First-principles data

| crystal | space group | functional | result |
|---|---|---|---|
| HfMoS2Te2 | P-6m2 | optPBE-vdW | volume of the unit cell (Z = 1) 140.2 Å³ |
| TlCrSe2 | P63/mmc | BEEF-vdW | volume of the unit cell (Z = 2) 197.4 Å³ |
| PdNiGe | P4/nmm | SevenNet-l3i5 (machine-learned potential) | volume of the unit cell (Z = 2) 83.38 Å³ |
| Zn2SSe | R3m | PET-OMAD-S (machine-learned potential) | volume of the unit cell (hexagonal axes) 249.0 Å³; number of formula units Z 3 |